Computed values

Task: estimate the HSE06 + SOC result for n-type carriers in In$_{2}$SeS$_{2}$ [I4$_{1}$md].
Answer: peak τ-scaled power factor σS²/τ at 300 K 2.1 ×10¹⁰ W/(m K² s), peak τ-scaled power factor σS²/τ at 600 K 5.7 ×10¹⁰ W/(m K² s) and peak τ-scaled power factor σS²/τ at 900 K 10 ×10¹⁰ W/(m K² s)

Q: What does HSE06 + SOC give for p-type carriers in CaB$_{2}$S$_{4}$ [Cccm]?
A: The peak τ-scaled power factor σS²/τ at 300 K is 14 ×10¹⁰ W/(m K² s), the peak τ-scaled power factor σS²/τ at 600 K is 35 ×10¹⁰ W/(m K² s) and the peak τ-scaled power factor σS²/τ at 900 K is 56 ×10¹⁰ W/(m K² s).

Q: What does r2SCAN + SOC give for electrons in BN [P63/mmc]?
A: The peak τ-scaled power factor σS²/τ at 300 K is 18 ×10¹⁰ W/(m K² s), the peak τ-scaled power factor σS²/τ at 600 K is 50 ×10¹⁰ W/(m K² s) and the peak τ-scaled power factor σS²/τ at 900 K is 91 ×10¹⁰ W/(m K² s).

Q: What does HSE06 + SOC give for p-type carriers in Na$_{2}$ZnGe$_{2}$S$_{6}$ [Cc]?
A: The peak τ-scaled power factor σS²/τ at 300 K is 4.2 ×10¹⁰ W/(m K² s), the peak τ-scaled power factor σS²/τ at 600 K is 8.2 ×10¹⁰ W/(m K² s) and the peak τ-scaled power factor σS²/τ at 900 K is 9.7 ×10¹⁰ W/(m K² s).

Q: What does r2SCAN + SOC give for p-type carriers in Na$_{2}$C$_{6}$O$_{4}$Br$_{2}$·4H$_{2}$O [P$\bar{1}$]?
A: The peak τ-scaled power factor σS²/τ at 300 K is 13 ×10¹⁰ W/(m K² s), the peak τ-scaled power factor σS²/τ at 600 K is 13 ×10¹⁰ W/(m K² s) and the peak τ-scaled power factor σS²/τ at 900 K is 11 ×10¹⁰ W/(m K² s).

Q: What does r2SCAN + SOC give for electrons in PdGeSeS2 [C2/m]?
A: The peak τ-scaled power factor σS²/τ at 300 K is 8.4 ×10¹⁰ W/(m K² s), the peak τ-scaled power factor σS²/τ at 600 K is 30 ×10¹⁰ W/(m K² s) and the peak τ-scaled power factor σS²/τ at 900 K is 50 ×10¹⁰ W/(m K² s).

Task: estimate the HSE06 + SOC result for n-type carriers in SrIn [Fdd2].
Answer: peak τ-scaled power factor σS²/τ at 300 K 16 ×10¹⁰ W/(m K² s), peak τ-scaled power factor σS²/τ at 600 K 38 ×10¹⁰ W/(m K² s) and peak τ-scaled power factor σS²/τ at 900 K 48 ×10¹⁰ W/(m K² s)

Task: estimate the HSE06 + SOC result for CB electrons in triclinic C4H6AgN3O3S [P-1, No. 2].
Answer: peak τ-scaled power factor σS²/τ at 300 K 7.1 ×10¹⁰ W/(m K² s), peak τ-scaled power factor σS²/τ at 600 K 14 ×10¹⁰ W/(m K² s) and peak τ-scaled power factor σS²/τ at 900 K 17 ×10¹⁰ W/(m K² s)

Q: What does HSE06 + SOC give for n-type carriers in SrZn(CN$_{2}$)$_{2}$ [Cmcm]?
A: The peak τ-scaled power factor σS²/τ at 300 K is 5.3 ×10¹⁰ W/(m K² s), the peak τ-scaled power factor σS²/τ at 600 K is 13 ×10¹⁰ W/(m K² s) and the peak τ-scaled power factor σS²/τ at 900 K is 22 ×10¹⁰ W/(m K² s).

Q: What does r2SCAN + SOC give for n-type carriers in Sr$_{3}$Ta$_{6}$Si$_{4}$O$_{26}$ [P$\bar{6}$2m]?
A: The peak τ-scaled power factor σS²/τ at 300 K is 15 ×10¹⁰ W/(m K² s), the peak τ-scaled power factor σS²/τ at 600 K is 24 ×10¹⁰ W/(m K² s) and the peak τ-scaled power factor σS²/τ at 900 K is 36 ×10¹⁰ W/(m K² s).

Q: What does r2SCAN + SOC give for n-type carriers in Mg$_{6}$ZrS$_{8}$ [Fm$\bar{3}$m]?
A: The peak τ-scaled power factor σS²/τ at 300 K is 27 ×10¹⁰ W/(m K² s), the peak τ-scaled power factor σS²/τ at 600 K is 48 ×10¹⁰ W/(m K² s) and the peak τ-scaled power factor σS²/τ at 900 K is 60 ×10¹⁰ W/(m K² s).

Task: estimate the HSE06 + SOC result for p-type carriers in Zr$_{2}$NiRuSb$_{2}$ [I$\bar{4}$2d].
Answer: peak τ-scaled power factor σS²/τ at 300 K 21 ×10¹⁰ W/(m K² s), peak τ-scaled power factor σS²/τ at 600 K 53 ×10¹⁰ W/(m K² s) and peak τ-scaled power factor σS²/τ at 900 K 76 ×10¹⁰ W/(m K² s)

Task: estimate the r2SCAN + SOC result for p-type carriers in C$_{11}$H$_{9}$CuIN$_{3}$O [P$\bar{1}$] (remark: The undoped crystal's own electrons and holes change the coefficient by 10 μV/K or more up to 10¹⁹ per cm³ at 900 K, and the second set's often at heavier doping and lower temperature too. Those values, of which some even have their sign reversed, hang on the gap, and on giving electrons and holes the same relaxation time. r2SCAN usually makes a gap too narrow. HSE06 gives these bands a gap of 2.62 eV; The holes are so heavy that they may hop rather than move in bands, which the calculation assumes).
Answer: peak τ-scaled power factor σS²/τ at 300 K 0.053 ×10¹⁰ W/(m K² s), peak τ-scaled power factor σS²/τ at 600 K 0.033 ×10¹⁰ W/(m K² s) and peak τ-scaled power factor σS²/τ at 900 K 0.042 ×10¹⁰ W/(m K² s)

Q: What does r2SCAN + SOC give for n-type carriers in Sb$_{4}$Se$_{3}$ [R$\bar{3}$m] (remark: The undoped crystal's own electrons and holes change the coefficient by 10 μV/K or more up to 10¹⁹ per cm³ at 300 K, up to 10²⁰ at 600 K and up to 10²⁰ at 900 K, and the second set's often at heavier doping and lower temperature too. Those values, of which some even have their sign reversed, hang on the gap, and on giving electrons and holes the same relaxation time. r2SCAN usually makes a gap too narrow. HSE06 gives these bands a gap of 0.04 eV)?
A: The peak thermoelectric power factor per relaxation time at 300 K for a thermopower magnitude of 100 μV/K or more is 21 ×10¹⁰ W/(m K² s).

Q: What does r2SCAN + SOC give for p-type carriers in BiScO$_{3}$ [Pnma]?
A: The peak τ-scaled power factor σS²/τ at 300 K is 23 ×10¹⁰ W/(m K² s), the peak τ-scaled power factor σS²/τ at 600 K is 39 ×10¹⁰ W/(m K² s) and the peak τ-scaled power factor σS²/τ at 900 K is 44 ×10¹⁰ W/(m K² s).

Q: What does r2SCAN + SOC give for p-type carriers in C$_{6}$H$_{4}$BrCu$_{2}$N$_{5}$ [Cc] (remark: The undoped crystal's own electrons and holes change the coefficient by 10 μV/K or more up to 10¹⁸ per cm³ at 900 K, and the second set's often at heavier doping and lower temperature too. Those values hang on the gap, and on giving electrons and holes the same relaxation time. r2SCAN usually makes a gap too narrow)?
A: The peak τ-scaled power factor σS²/τ at 300 K is 5.2 ×10¹⁰ W/(m K² s), the peak τ-scaled power factor σS²/τ at 600 K is 5.8 ×10¹⁰ W/(m K² s) and the peak τ-scaled power factor σS²/τ at 900 K is 6.8 ×10¹⁰ W/(m K² s).